ordered AgI1.5Br0.5 in P21/m
functional: rev-vdW-DF2
unit cell volume: 394.8 Å³
number of atoms in the cell: 12

BeZn3TeS3 in Amm2
functional: HSE06
volume of the conventional unit cell: 328.0 Å³
number of atoms in the cell: 16
volume per atom: 20.50 Å³

NaCu2AsTe4 in I-42m
functional: PBEsol
volume of the unit cell: 462.6 Å³
number of formula units Z: 2

Ge2BiSb3Te8 in Cm
functional: PBE
volume of the unit cell (Z = 2): 867.7 Å³
volume per atom: 30.99 Å³

Y4Sb3Te in Pmmm
functional: PBEsol
volume of the unit cell: 228.0 Å³
number of formula units Z: 1

Zr4C2AsSe in P-6m2
functional: SevenNet-0 (machine-learned potential)
unit cell volume: 133.4 Å³
number of formula units Z: 1

YLaSi2O7 in C2
functional: PBEsol
volume of the conventional unit cell: 300.1 Å³
number of formula units Z: 2

SbAsO4 in P21/m
functional: r2SCAN+rVV10
volume of the conventional unit cell (12 atoms): 175.2 Å³